{"compound": "BiAsO4", "space_group": "Pbcn, No. 60", "method": "SevenNet-0 (machine-learned potential)", "volume of the unit cell (24 atoms) [Å³]": 326.4, "volume per atom [Å³]": 13.60}
{"compound": "Ca2SrSb2", "space_group": "P-3m1, No. 164", "method": "mBEEF", "unit cell volume (Z = 1) [Å³]": 186.8}
{"compound": "WC-type ZrTe", "method": "DFT-r2SCAN", "cell volume V [Å³]": 48.55, "number of atoms in the cell": 2}
{"compound": "Ba2ScAgO4", "space_group": "P4/mmm", "method": "DFT-PBEsol", "unit cell volume [Å³]": 140.3, "number of formula units Z": 1}
{"compound": "Ir4Co4RhTi3", "space_group": "P2/m, No. 10", "method": "HSE12s", "remark": "doubtful: the cell isn't fully relaxed", "unit cell volume [Å³]": 165.9, "number of atoms in the cell": 12, "volume per atom [Å³]": 13.83}
{"compound": "Sb2Te3", "space_group": "R-3m", "method": "PBE+D3(BJ)", "unit cell volume (hexagonal axes, 15 atoms) [Å³]": 471.0, "volume per atom [Å³]": 31.40}
{"compound": "ZnCdMg6Se8", "space_group": "P4/mmm, No. 123", "method": "DFT-PBEsol", "volume of the unit cell [Å³]": 325.1, "number of formula units Z": 1}
{"compound": "V2CrO6", "space_group": "Pc, No. 7", "method": "DFT-r2SCAN", "unit-cell volume [Å³]": 177.7, "number of atoms in the cell": 18}
{"compound": "Pt5Co4", "space_group": "I4/mmm, No. 139", "method": "DFT-r2SCAN", "cell volume V [Å³]": 243.7, "number of formula units Z": 2}
{"compound": "ordered ScBiTe0.5Se0.5", "space_group": "P4mm, No. 99", "method": "DFT-PBEsol", "volume of the conventional unit cell (6 atoms) [Å³]": 152.4}
{"compound": "Pb4CdS4Se", "space_group": "R3m", "method": "DFT-PBEsol", "cell volume V (hexagonal axes, Z = 3) [Å³]": 748.1}
{"compound": "TcRbF6", "space_group": "Fm-3m, No. 225", "method": "DFT-PBEsol", "unit cell volume [Å³]": 811.4, "number of atoms in the cell": 32}
{"compound": "ReWS3Te", "space_group": "P2_1/m, No. 11", "method": "vdW-DF-C09", "unit cell volume (Z = 2) [Å³]": 227.7, "volume per atom [Å³]": 18.97}
{"compound": "ReHf2S3Se3", "space_group": "Cm, No. 8", "method": "rVV10", "cell volume (Z = 2) [Å³]": 402.0}
{"compound": "YNiGa3", "space_group": "Pnma", "method": "DFT-r2SCAN", "unit cell volume (20 atoms) [Å³]": 341.2, "volume per atom [Å³]": 17.06}
{"compound": "wurtzite CdSe", "method": "PBEsol+D3(BJ)", "volume of the conventional unit cell [Å³]": 108.3, "number of atoms in the cell": 4}
{"compound": "PmHTe", "space_group": "P-6m2, No. 187", "method": "DFT-r2SCAN", "conventional cell volume (3 atoms) [Å³]": 63.36}
{"compound": "Sn2FeTe2F2", "space_group": "P-4m2", "method": "DFT-r2SCAN", "volume of the conventional unit cell (7 atoms) [Å³]": 159.5}
{"compound": "Cu3Ba2LuO6", "space_group": "P4/mmm, No. 123", "method": "DFT-r2SCAN", "unit cell volume [Å³]": 174.3, "number of atoms in the cell": 12}
{"compound": "Bi2SrO6", "space_group": "P-31m, No. 162", "method": "DFT-HSE06", "conventional cell volume [Å³]": 143.4, "number of formula units Z": 1}
{"compound": "FeCrMgO4", "space_group": "C2/c, No. 15", "method": "PBE+U", "unit cell volume (Z = 4) [Å³]": 307.4}
{"compound": "Co4TaNb2TiSi4", "space_group": "Pmm2, No. 25", "method": "PET-OMat-S (machine-learned potential)", "unit-cell volume (Z = 1) [Å³]": 162.7, "volume per atom [Å³]": 13.56}
{"compound": "B2 RhAl", "space_group": "Pm-3m", "method": "DFT-r2SCAN", "unit cell volume (2 atoms) [Å³]": 26.46}
{"compound": "Sr2MgWO6", "space_group": "R-3", "method": "DFT-r2SCAN", "cell volume V (hexagonal axes) [Å³]": 371.1, "number of atoms in the cell": 30}